When Ce6S17Si4 (space group P-1) is calculated with r²SCAN, the magnetisation is 0.036 T.

When CuS6Sb2V (space group P1) is calculated with r2SCAN+rVV10, the magnetisation is 0.00 T.

When In2NTi6 (space group P4/mmm) is calculated with r²SCAN, the magnetisation is 0.38 T and the spin polarisation at Fermi level is 2 %.

We ran r²SCAN on NiPdPtTi (space group I-4m2) and found that its magnetisation is 0.045 T and its spin polarisation at Fermi level is -37 %.

When Np2PaRb3Te6 (space group C2/m) is calculated with r2SCAN+rVV10, the magnetisation is 0.25 T and the spin polarisation at Fermi level is 100 %.

We ran r²SCAN on MnRhZr2 (space group P4/mmm) and found that its magnetisation is 0.34 T and its spin polarisation at Fermi level is -23 %.

When O8Ru2Sr (space group R-3) is calculated with r²SCAN, the magnetisation is 0.13 T and the spin polarisation at Fermi level is 100 %.

We ran r²SCAN on Fe2Pd8Zn (space group C2/m) and found that its magnetisation is 0.63 T and its spin polarisation at Fermi level is -56 %.

We ran r²SCAN on Sr2YHfO6 (space group P21/c) and found that its magnetisation is 0.079 T and its spin polarisation at Fermi level is -100 %.

We ran r²SCAN on Ac3InGa5O14 (space group P321) and found that its magnetisation is 0.036 T and its spin polarisation at Fermi level is -99 %.

We ran r2SCAN+rVV10 on Br8PuSr2Tl (space group P2/m) and found that its magnetisation is 0.13 T.

When NiRhS4V (space group Imma) is calculated with r²SCAN, the magnetisation is 0.022 T and the spin polarisation at Fermi level is 40 %.